We ran r2SCAN meta-GGA on Sr3PdZn3 (space group C2/m) and found that its plasma frequency is 3.01 eV, its rms Fermi velocity is 3.93 ×10⁵ m/s, its resistivity times mean free path is 24.2 ×10⁻¹⁶ Ω m², its lowest plasma frequency is 2.18 eV, its highest plasma frequency is 3.65 eV and its resistivity times mean free path along best axis is 17.6 ×10⁻¹⁶ Ω m².

We ran r2SCAN meta-GGA on FePt2Zn (space group I4/mmm) and found that its states at the Fermi level per eV per atom of its element (Fe 3d) is 0.30, its states at the Fermi level per eV per atom of its element (Pt 5d) is 0.10 and its states at the Fermi level per eV per atom of its element (Zn 3d) is 0.007.